Computed values

crystal & space group & theory & formation energy [eV/atom] \\
\hline
Mg5Ag4 & P63/mcm & r²SCAN & -0.16 \\